Computed values

We ran PBEsol on Nb$_2$C (10-10) (P-3m1, no. 164) (t$_{film}$ = 10.8 Å) and found that its mean nearest-neighbour (NN) spacing is 2.145 angstrom, its film thickness (nucleus to nucleus) is 9.382 angstrom and its shortest interatomic distance is 2.088 angstrom.

We ran r2SCAN on MnNiN$_2$ (110) (I-42d, no. 122) (t$_{film}$ = 4.5 Å) and found that its mean nearest-neighbour (NN) spacing is 1.733 angstrom, its film thickness (nucleus to nucleus) is 3.203 angstrom and its shortest interatomic distance is 1.632 angstrom.

We ran HSE06 on Al$_2$Si$_2$O$_7$ (010) (P2$_1$/c, no. 14) (t$_{film}$ = 4.7 Å) and found that its mean nearest-neighbour (NN) spacing is 1.683 angstrom, its film thickness (nucleus to nucleus) is 3.676 angstrom and its shortest interatomic distance is 1.632 angstrom.

We ran HSE06+D3 on Zr3SeS5 (R3) (+1% biaxial strain in the (0001) plane, other dimensions held) and found that its mean nearest-neighbour (NN) spacing is 2.576 angstrom, its minimum first-shell coordination distance d$_{min}$ of S is 2.561 angstrom and its longest S bond length in the first coordination shell is 2.566 angstrom.

We ran r2SCAN on the (10-10) surface of Ca3Ag3AsSb2 (P-62m) (6.3 Å film) and found that its mean nearest-neighbour (NN) spacing is 2.882 angstrom, its film thickness (nucleus to nucleus) is 4.922 angstrom and its shortest interatomic distance is 2.795 angstrom.

When Co$_2$AlSi$_2$ (10-10) (P-3m1, no. 164) (t$_{film}$ = 10.1 Å) is calculated with r2SCAN, the mean nearest-neighbour (NN) spacing is 2.261 angstrom, the film thickness (nucleus to nucleus) is 8.883 angstrom and the shortest interatomic distance is 2.242 angstrom.

When Ti$_2$AgAl$_3$ (010) (Cmmm, no. 65) (t$_{film}$ = 12.4 Å) is calculated with r2SCAN, the mean nearest-neighbour (NN) spacing is 2.784 angstrom, the film thickness (nucleus to nucleus) is 10.38 angstrom and the shortest interatomic distance is 2.784 angstrom.

We ran r2SCAN on β-PbO$_2$ (100) (P4$_2$/mnm, no. 136) (t$_{film}$ = 7.5 Å) and found that its mean nearest-neighbour (NN) spacing is 2.137 angstrom, its film thickness (nucleus to nucleus) is 7.139 angstrom and its shortest interatomic distance is 2.125 angstrom.